First-principles data

rock-salt strontium oxide was studied in AM05, where its relative permittivity εr (electronic contribution, averaged over directions) equals 3.839, its n∞ (orientational average) equals 1.959 and its Δn (ne − no) equals 0.000. As measured, it has an electronic permittivity of 3.31 (square of refractive index, labelled sodium D line) and a refractive index of 1.867 (at 600 nm).
gallium oxide (Pnma, no. 62) was studied in DFT-PBEsol (remark: doubtful: the cells may differ in a second way, such as a distortion that only some of them made, so their differences needn't come from the stated change), where its relative permittivity εr (electronic contribution, averaged over directions) equals 3.836. When Ga2O3 (β, C2/m) is measured, the electronic permittivity is 3.6.
Within DFT (r2SCAN), Rb₂InBiI₆ (R3̄, no. 148) (remark: doubtful) is found to have a relative permittivity εr (electronic contribution, averaged over directions) of 5.663 and a n∞ (orientational average) of 2.380.
K₃Rh₃TeSe₅ (Cm, no. 8) was studied in DFT-PBEsol (remark: doubtful), where its relative permittivity εr (electronic contribution, averaged over directions) equals 13.30 and its n∞ (orientational average) equals 3.647.